Simulation summary

orthorhombic Co4Ni (Immm) by PBEsol -> unit-cell volume 104.0 Å³, number of atoms in the cell 10, volume per atom 10.40 Å³
orthorhombic Ce2AlSi3 (Imm2) by r2SCAN -> unit-cell volume 256.2 Å³, number of atoms in the cell 12
tetragonal Ag2BeGeS4 (I-42m) by HSE06 -> unit-cell volume 317.6 Å³, number of atoms in the cell 16
tetragonal Rb3AuBr2 (I4/mmm) by PBEsol -> unit-cell volume 483.9 Å³, number of formula units Z 2
orthorhombic La5Ge2Sb2 (Cmce) by r2SCAN+rVV10 -> unit-cell volume (36 atoms) 1120 Å³, volume per atom 31.11 Å³
K5HBr4 (R-3m) by PET-MAD-S 1.6 (machine-learned potential) -> unit-cell volume (hexagonal axes) 1008 Å³, number of atoms in the cell 30
orthorhombic Cd3ZnHgSeTe4 (C222) by Stillinger-Weber (force field) -> unit-cell volume (40 atoms) 1258 Å³, volume per atom 31.45 Å³
monoclinic Ca3IrO6 (P21/c) by r2SCAN -> unit-cell volume (20 atoms) 255.4 Å³
orthorhombic Cu2O(SO4) (Fddd) by HSE06 -> unit-cell volume 718.7 Å³, number of atoms in the cell 64, volume per atom 11.23 Å³
orthorhombic YAl3N4 (Pmmm) by PET-OMat-S (machine-learned potential) -> unit-cell volume 81.86 Å³, number of atoms in the cell 8
orthorhombic Sr2VSi3 (Fddd) by PBE -> unit-cell volume (Z = 16) 2361 Å³, volume per atom 24.59 Å³
tetragonal AlTaO4 (I41/a) by r2SCAN -> unit-cell volume 229.9 Å³, number of formula units Z 4, volume per atom 9.580 Å³
rhombohedral SrMgPd4Sn2 (R-3m) by r2SCAN -> unit-cell volume (hexagonal axes) 483.2 Å³, number of formula units Z 3
hexagonal Ti4In3 (P6/mmm) by HSE12s+SOC -> unit-cell volume 131.8 Å³, number of atoms in the cell 7
triclinic Y2Pt2Ga2Sn (P1) by PBEsol -> unit-cell volume (Z = 2) 274.3 Å³, volume per atom 19.59 Å³
tetragonal RuIrNiSi6 (I4mm) by SevenNet-0 (machine-learned potential) -> unit-cell volume (Z = 2) 260.8 Å³